According to r²SCAN, SrAg2InS4 [I-42m] has a band center ε_3p − EF of occupied S states of -2.90 eV.
At the r²SCAN level, BaRhPuS3 [Cmcm] shows a band center ε_5f − EF of occupied Pu states of -1.37 eV, a S 3p orbital occupancy per atom of 4.7 and a band center ε_3p − EF of occupied S states of -3.65 eV.
At the r²SCAN+rVV10 level, La6Sb3AsP2 [C2/m] shows a band center ε_5p − EF of occupied Sb states of -1.47 eV, an As 4s orbital occupancy per atom of 1.5, a band center ε_4s − EF of occupied As states of -9.82 eV, an As 4p orbital occupancy per atom of 3.9, a band center ε_4p − EF of occupied As states of -1.84 eV and a P 3p orbital occupancy per atom of 4.0.
At the r²SCAN+rVV10 level, CdSnSbAs [Cc] shows a band center ε_5s − EF of occupied Sb states of -9.29 eV, a Sb 5p orbital occupancy per atom of 3.8, a band center ε_5p − EF of occupied Sb states of -2.38 eV, an As 4s orbital occupancy per atom of 1.7, a band center ε_4s − EF of occupied As states of -11.00 eV and an As 4p orbital occupancy per atom of 4.0.
At the r²SCAN+rVV10 level, Nb2NiSeS4 [Cmcm] shows a band center ε_3p − EF of occupied S states of -3.45 eV.
According to r²SCAN+rVV10, Ba7Ga4Sb9 [Pmmn] has a band center ε_5s − EF of occupied Sb states of -8.98 eV, a Sb 5p orbital occupancy per atom of 4.2 and a band center ε_5p − EF of occupied Sb states of -2.08 eV.
According to r²SCAN+rVV10, Cs3Ce3MnS8 [R-3m] has a band center ε_3d − EF of occupied Mn states of -2.83 eV, a S 3p orbital occupancy per atom of 4.8 and a band center ε_3p − EF of occupied S states of -2.42 eV.
At the r²SCAN+rVV10 level, Ba2In2Bi2As [C2/m] shows a band center ε_4p − EF of occupied As states of -2.14 eV.
At the r²SCAN level, AuSi2As4 [I-42m] shows a band center ε_4p − EF of occupied As states of -3.83 eV.
According to r²SCAN, RbCoNp2S4 [Cmcm] has a band center ε_5f − EF of occupied Np states of -0.98 eV, a S 3p orbital occupancy per atom of 4.7 and a band center ε_3p − EF of occupied S states of -4.05 eV.
According to r²SCAN+rVV10, BaInBi2 [P4/nmm] has a band center ε_6s − EF of occupied Bi states of -10.80 eV, a Bi 6p orbital occupancy per atom of 3.7 and a band center ε_6p − EF of occupied Bi states of -2.28 eV.